Computed values

1. ErSi contact on BeTe(001): r2SCAN with HSE06 band edges (remark: this method failed a lab check: a barrier's change between two contacts on one III–V crystal; this method failed a lab check: a barrier's change between two nitrides or other such compounds on Si or Ge; 4f levels left out) n-type SBH 1.37 eV, p-type SBH 1.04 eV
2. P-6m2 NbN(10-10) on F-43m BeS(110): r2SCAN+rVV10 shortest interfacial contact distance 1.69 Å, interface dipole 0.524 eV
3. Cs3AsO3 (P213): r2SCAN+rVV10 minimum arsenic–oxygen bond distance d_min 1.76 Å, minimum cesium–oxygen bond distance d_min 2.86 Å
4. α-quartz SiO2, pair made of a C-on-O substitution and a Mg-on-Si substitution: PBE0 (remark: C_O–Mg_Si(-3) may not be converged) (3-/2-) CTL above the VBM 6.85 eV
5. C8H7N3O (P21/c): r2SCAN+rVV10 electron density-of-states effective mass 11 m₀, conduction-band effective DOS at 300 K 9.3e+20 cm^-3, energy separation between the two lowest conduction bands 0.00 eV, valence-band hole effective mass 5.3 m₀, hole DOS mass m_dh 8.3 m₀, N_v at 300 K 6.1e+20 cm^-3
6. VAu4 (I4/m): r²SCAN average V Bader charge 1.28 e, average Au Bader charge -0.32 e
7. Cs3Mo2I9 (P63/mmc): r2SCAN+U+rVV10 magnetic ordering temperature in the mean-field approximation 113 K, paramagnetic Curie temperature θ_p -129 K
8. ScSiTe3 (P-31m), vacancy on the Te sublattice: DD-RSH-CAM (0/2+) CTL above the VBM 0.57 eV, (0/2+) CTL below the CBM 0.82 eV